DFT results

Compound	Symmetry	Theory	Result
Ca8PtAu2	C2/m	r²SCAN	unscreened Drude plasma energy 2.47 eV; lowest bare plasma energy over all polarisations 2.19 eV; energy of the lowest plasmon mode 3.83 eV; transparency window width above the plasmon energy 0.00 eV; plasmonic quality factor −ε1/ε2 at 633 nm 0.99; percentage of solar radiation absorbed by an opaque slab 34 %
orthorhombic Cu₅Ca₂Si₃	Ibam, No. 72	r²SCAN	unscreened Drude plasma energy 3.83 eV; lowest bare plasma energy over all polarisations 3.35 eV; energy of the lowest plasmon mode 14.33 eV; plasmonic quality factor −ε1/ε2 at 633 nm 0.88; percentage of solar radiation absorbed by an opaque slab 32 %; luminous transmittance of a 10 nm thick film 40 %
V6W5Al	Cmmm	r²SCAN	unscreened Drude plasma energy 3.80 eV; lowest bare plasma energy over all polarisations 3.16 eV; energy of the lowest plasmon mode 23.26 eV; plasmonic quality factor −ε1/ε2 at 633 nm 0.08; percentage of solar radiation absorbed by an opaque slab 36 %; luminous transmittance of a 10 nm thick film 19 %
trigonal Zn₂YbSb₂	P3̄m1, No. 164	r2SCAN+rVV10	unscreened Drude plasma energy 1.87 eV; lowest bare plasma energy over all polarisations 1.22 eV; energy of the lowest plasmon mode 13.97 eV; percentage of solar radiation absorbed by an opaque slab 60 %; luminous transmittance of a 10 nm thick film 31 %; hyperbolic bandwidth 0.00 eV
cubic GaZn₂	Fd3̄m, No. 227	r²SCAN	unscreened Drude plasma energy 10.31 eV; energy of the lowest plasmon mode 12.81 eV; plasmonic quality factor −ε1/ε2 at 633 nm 2.4; percentage of solar radiation absorbed by an opaque slab 9 %; luminous transmittance of a 10 nm thick film 11 %; average interband contribution to Im(ε) in the 800–2500 nm range 82
cubic SnZnCu	F4̄3m, No. 216	r²SCAN	unscreened Drude plasma energy 8.29 eV; energy of the lowest plasmon mode 13.71 eV; percentage of solar radiation absorbed by an opaque slab 26 %; luminous transmittance of a 10 nm thick film 17 %; average interband contribution to Im(ε) in the 800–2500 nm range 18
tetragonal In₂Pd	I4/mcm, No. 140	r²SCAN	unscreened Drude plasma energy 6.65 eV; lowest bare plasma energy over all polarisations 5.82 eV; energy of the lowest plasmon mode 12.26 eV; plasmonic quality factor −ε1/ε2 at 633 nm 1.2; percentage of solar radiation absorbed by an opaque slab 26 %; luminous transmittance of a 10 nm thick film 32 %
Ca2Au7In	P-4m2	r²SCAN	unscreened Drude plasma energy 4.78 eV; lowest bare plasma energy over all polarisations 4.70 eV; plasmonic quality factor −ε1/ε2 at 633 nm 0.95; percentage of solar radiation absorbed by an opaque slab 32 %; luminous transmittance of a 10 nm thick film 43 %; hyperbolic bandwidth 0.00 eV